Computed values

With DFT-r2SCAN, we obtain for La2PtZn5 (Cmcm) a distance between nearest zinc atoms of 2.49 Å, a nearest-neighbour Pt–Zn distance of 2.57 Å and a nearest-neighbour La–Zn distance of 3.10 Å.
With r2SCAN+rVV10, we obtain for GaSbTe3 (P2_1/m) an elastic tensor component C44 of 5.6 GPa, an elastic tensor component C55 of 11.1 GPa, an elastic tensor component C66 of 19.5 GPa, an elastic tensor component C15 of -2.4 GPa, an elastic tensor component C25 of -1.5 GPa and an elastic tensor component C35 of 5.7 GPa.
With DFT-PBEsol, we obtain for Ca2O5RbTa (Immm) (remark: doubtful) a hole effective mass (harmonic mean over directions) of 1.990 m_e.
Calculations on MgSO4 (Cmcm) with DFT-r2SCAN yield an optical dielectric constant of 2.51, an ionic dielectric constant ε_ion of 3.92, a n of 1.58, a birefringence of 0.013, a sub-bandgap reflectance of 0.051 and an electronic polarizability of 5.28 Å³ per formula unit. As measured, it has a refractive index of 1.56 (orthorhombic, at 589 nm, single value).